compound	space group	method	remark	result
BaPCl	Cc	PET-OMAD-S (machine-learned potential)	-	volume of the conventional unit cell 356.3 Å³; number of atoms in the cell 12; volume per atom 29.69 Å³
VTi2ZrSi4	Pmmm	PET-OMAD-S (machine-learned potential)	-	cell volume 116.7 Å³; number of atoms in the cell 8; volume per atom 14.59 Å³
YCuSTe	R-3m	HSE12	-	unit cell volume (hexagonal axes) 571.0 Å³; number of formula units Z 6; volume per atom 23.79 Å³
Zn2Cd2MgTe5	Imm2	r2SCAN	-	unit-cell volume 643.8 Å³; number of formula units Z 2; volume per atom 32.19 Å³
Ti2TaNi	P4/mmm	PBEsol	doubtful: it relaxed to a cell whose proportions differ from the given one's by over 8%	unit cell volume 60.41 Å³; number of formula units Z 1
K2CsBr3	I4/mmm	PBEsol	-	cell volume V (Z = 2) 475.8 Å³
marcasite-type nickel diantimonide	-	MACE-MPA-0 (machine-learned potential)	-	unit cell volume (6 atoms) 129.7 Å³
ordered Hf2In0.5Ga0.5	C2/m	r2SCAN	-	unit cell volume 248.7 Å³; number of atoms in the cell 12; volume per atom 20.73 Å³
tetragonal tungsten trioxide	P4/ncc	PBEsol	-	cell volume V 216.9 Å³; number of formula units Z 4
GaZn2Nb	I4/mmm	r2SCAN	-	unit cell volume 125.1 Å³; number of atoms in the cell 8
Al6Cu2NbTi3	R3m	PBEsol	-	volume of the unit cell (hexagonal axes, Z = 3) 535.4 Å³; volume per atom 14.87 Å³
TaWSi4	Pmma	SevenNet-0 (machine-learned potential)	-	unit-cell volume (12 atoms) 172.6 Å³; volume per atom 14.39 Å³
Mo2CuCo	P3m1	MACE-MPA-0 (machine-learned potential)	-	conventional cell volume 55.84 Å³; number of atoms in the cell 4
Ga2InP3	P3m1	PET-OMat-S (machine-learned potential)	-	conventional cell volume 272.5 Å³; number of atoms in the cell 12
Ni3Fe3B2	P2_1	r2SCAN+rVV10	-	cell volume 152.5 Å³; number of atoms in the cell 16; volume per atom 9.530 Å³
CoLuC	P4_2/mmc	r2SCAN	-	cell volume (Z = 2) 85.06 Å³
MoW4	I4/m	PBEsol	-	unit cell volume 156.2 Å³; number of formula units Z 2
Heusler AlFe2Ti	-	PET-OMat-S (machine-learned potential)	-	unit cell volume (16 atoms) 197.4 Å³
PbTe	P63/mmc	LDA	-	unit cell volume (4 atoms) 130.7 Å³; volume per atom 32.68 Å³
In4GaP2As3	R3m	PBEsol	-	conventional cell volume (hexagonal axes) 780.5 Å³; number of formula units Z 3; volume per atom 26.02 Å³
Zn3Y3InMg2	Amm2	PBEsol	-	conventional cell volume 390.2 Å³; number of atoms in the cell 18
TlGdCu2F8	I422	r2SCAN	-	unit cell volume 352.1 Å³; number of atoms in the cell 24
Mg2FeCo5As2	P4/mbm	r2SCAN	-	unit cell volume 266.6 Å³; number of atoms in the cell 20
Pt2LaBa2	P-3m1	LDA	-	conventional cell volume (5 atoms) 171.2 Å³